First-principles data

Q: What does r2SCAN with HSE06 band edges give for S vacancy in Ag2ZnSiS4 in Pmn21 (site 2a at 0 0.39 0.85)?
A: The charge-state transition level (+2/0) referenced to the VBM is 0.41 eV, the charge-state transition level (+2/0) under the CBM is 2.13 eV, the charge-state transition level (0/-1) referenced to the VBM is 2.14 eV, the charge-state transition level (0/-1) under the CBM is 0.40 eV, the charge-state transition level (-1/-2) referenced to the VBM is 2.29 eV and the charge-state transition level (-1/-2) under the CBM is 0.25 eV.